First-principles data

Task: estimate the a dielectric-dependent hybrid + spin-orbit coupling result for the SrHfO₃–Sr₀.₅Pb₀.₅SnO₃ heterointerface, (001) orientation, at the in-plane lattice constant of NdScO₃.
Answer: Ev(SrHfO₃) - Ev(Sr₀.₅Pb₀.₅SnO₃) -0.921 eV, calculated bandgap of SrHfO₃ 6.321 eV and calculated bandgap of Sr₀.₅Pb₀.₅SnO₃ 3.345 eV

Q: What does a dielectric-dependent hybrid + spin-orbit coupling give for the SrZr₀.₇₅Ti₀.₂₅O₃–PbHfO₃ heterointerface, (001) orientation, at the in-plane lattice constant of SrZr₀.₇₅Ti₀.₂₅O₃?
A: The Ev(SrZr₀.₇₅Ti₀.₂₅O₃) - Ev(PbHfO₃) is -1.088 eV, the calculated bandgap of SrZr₀.₇₅Ti₀.₂₅O₃ is 4.709 eV and the calculated bandgap of PbHfO₃ is 3.499 eV.

Task: estimate the HSE06 + spin-orbit coupling result for the Al₀.₃₁₂₅Ga₀.₆₈₇₅As₀.₅₆₂₅P₀.₄₃₇₅–In₀.₄₃₇₅Al₀.₅₆₂₅P heterointerface, (001) orientation, at the in-plane lattice constant of GaAs.
Answer: Ev(Al₀.₃₁₂₅Ga₀.₆₈₇₅As₀.₅₆₂₅P₀.₄₃₇₅) - Ev(In₀.₄₃₇₅Al₀.₅₆₂₅P) 0.499 eV, calculated bandgap of Al₀.₃₁₂₅Ga₀.₆₈₇₅As₀.₅₆₂₅P₀.₄₃₇₅ 1.852 eV and calculated bandgap of In₀.₄₃₇₅Al₀.₅₆₂₅P 2.177 eV

Task: estimate the HSE06 + spin-orbit coupling result for the ZnO–Mg₀.₀₆₂₅Cd₀.₁₂₅Zn₀.₈₁₂₅O heterointerface, (0001) orientation, at the in-plane lattice constant of ZnO (remark: this method failed a lab check: barrier for holes).
Answer: Ev(ZnO) - Ev(Mg₀.₀₆₂₅Cd₀.₁₂₅Zn₀.₈₁₂₅O) -0.042 eV

Q: What does HSE06 + spin-orbit coupling give for the In₀.₃₁₂₅Al₀.₁₈₇₅Ga₀.₅P–Ge heterointerface, (110) orientation, at the in-plane lattice constant of Ge?
A: The Ev(In₀.₃₁₂₅Al₀.₁₈₇₅Ga₀.₅P) - Ev(Ge) is -1.122 eV, the calculated bandgap of In₀.₃₁₂₅Al₀.₁₈₇₅Ga₀.₅P is 2.205 eV and the calculated bandgap of Ge is 0.716 eV.

Q: What does HSE06 + spin-orbit coupling give for the Ge₀.₉₀₆₂₅Sn₀.₀₉₃₇₅–MgS heterointerface, (110) orientation, at the in-plane lattice constant of GaAs?
A: The Ev(Ge₀.₉₀₆₂₅Sn₀.₀₉₃₇₅) - Ev(MgS) is 3.51 eV, the calculated bandgap of Ge₀.₉₀₆₂₅Sn₀.₀₉₃₇₅ is 0.366 eV and the calculated bandgap of MgS is 4.53 eV.

Task: estimate the a dielectric-dependent hybrid + spin-orbit coupling result for the BiScO₃–Sr₀.₅Pb₀.₅Zr₀.₂₅Ti₀.₇₅O₃ heterointerface, (001) orientation, at the in-plane lattice constant of BiScO₃.
Answer: Ev(BiScO₃) - Ev(Sr₀.₅Pb₀.₅Zr₀.₂₅Ti₀.₇₅O₃) -0.055 eV, calculated bandgap of BiScO₃ 3.488 eV and calculated bandgap of Sr₀.₅Pb₀.₅Zr₀.₂₅Ti₀.₇₅O₃ 2.667 eV

Q: What does a dielectric-dependent hybrid + spin-orbit coupling give for the β-Al₀.₅Ga₁.₅O₃–β-Al₁.₂₅In₀.₂₅Ga₀.₅O₃ heterointerface, (2̄01) orientation, at the in-plane lattice constant of β-Al₀.₅Ga₁.₅O₃ (remark: this method failed a lab check: barrier for holes)?
A: The Ev(β-Al₀.₅Ga₁.₅O₃) - Ev(β-Al₁.₂₅In₀.₂₅Ga₀.₅O₃) is 0.050 eV.

Q: What does HSE06 + spin-orbit coupling give for the Ge–GaAs₀.₄₃₇₅P₀.₅₆₂₅ heterointerface, (110) orientation, at the in-plane lattice constant of Ge?
A: The Ev(Ge) - Ev(GaAs₀.₄₃₇₅P₀.₅₆₂₅) is 0.757 eV, the calculated bandgap of Ge is 0.716 eV and the calculated bandgap of GaAs₀.₄₃₇₅P₀.₅₆₂₅ is 1.670 eV.

Q: What does a dielectric-dependent hybrid + spin-orbit coupling give for the K₀.₅Ag₀.₅NbO₃–BiLuO₃ heterointerface, (001) orientation, at the in-plane lattice constant of PrScO₃?
A: The Ev(K₀.₅Ag₀.₅NbO₃) - Ev(BiLuO₃) is -0.801 eV, the calculated bandgap of K₀.₅Ag₀.₅NbO₃ is 2.70 eV and the calculated bandgap of BiLuO₃ is 3.55 eV.

Q: What does a dielectric-dependent hybrid + spin-orbit coupling give for the Ba₀.₅Sr₀.₅Hf₀.₂₅Sn₀.₇₅O₃–SrSn₀.₇₅Ti₀.₂₅O₃ heterointerface, (001) orientation, at the in-plane lattice constant of SrSn₀.₇₅Ti₀.₂₅O₃?
A: The Ev(Ba₀.₅Sr₀.₅Hf₀.₂₅Sn₀.₇₅O₃) - Ev(SrSn₀.₇₅Ti₀.₂₅O₃) is -0.165 eV, the calculated bandgap of Ba₀.₅Sr₀.₅Hf₀.₂₅Sn₀.₇₅O₃ is 5.158 eV and the calculated bandgap of SrSn₀.₇₅Ti₀.₂₅O₃ is 5.160 eV.

Task: estimate the HSE06 + spin-orbit coupling result for the Al₀.₈₁₂₅Ga₀.₁₈₇₅N–In₀.₁₂₅Ga₀.₈₇₅N heterointerface, (0001) orientation, at the in-plane lattice constant of GaN (remark: this method failed a lab check: barrier for holes).
Answer: Ev(Al₀.₈₁₂₅Ga₀.₁₈₇₅N) - Ev(In₀.₁₂₅Ga₀.₈₇₅N) -0.563 eV

Q: What does a dielectric-dependent hybrid + spin-orbit coupling give for SrSnO3/LaAl0.75Lu0.25O3 on GdScO3(001)?
A: The Ev(SrSnO₃) - Ev(LaAl₀.₇₅Lu₀.₂₅O₃) is -0.952 eV, the calculated bandgap of SrSnO₃ is 4.499 eV and the calculated bandgap of LaAl₀.₇₅Lu₀.₂₅O₃ is 6.114 eV.

Q: What does HSE06 + spin-orbit coupling give for the Zn₀.₇₅Mg₀.₂₅Se–In₀.₃₁₂₅Ga₀.₆₈₇₅P heterointerface, (110) orientation, at the in-plane lattice constant of Ge?
A: The Ev(Zn₀.₇₅Mg₀.₂₅Se) - Ev(In₀.₃₁₂₅Ga₀.₆₈₇₅P) is -0.676 eV, the calculated bandgap of Zn₀.₇₅Mg₀.₂₅Se is 2.55 eV and the calculated bandgap of In₀.₃₁₂₅Ga₀.₆₈₇₅P is 1.93 eV.

Q: What does a dielectric-dependent hybrid + spin-orbit coupling give for the β-Ga₂O₃–β-Al₁.₅In₀.₅O₃ heterointerface, (2̄01) orientation, at the in-plane lattice constant of β-Al₁.₂₅In₀.₅Ga₀.₂₅O₃ (remark: this method failed a lab check: barrier for holes)?
A: The Ev(β-Ga₂O₃) - Ev(β-Al₁.₅In₀.₅O₃) is 0.086 eV.

Task: estimate the a dielectric-dependent hybrid + spin-orbit coupling result for β-Al0.25In0.25Ga1.5O3/β-AlGaO3 on β-Ga2O3(001) (remark: this method failed a lab check: barrier for holes).
Answer: Ev(β-Al₀.₂₅In₀.₂₅Ga₁.₅O₃) - Ev(β-AlGaO₃) 0.142 eV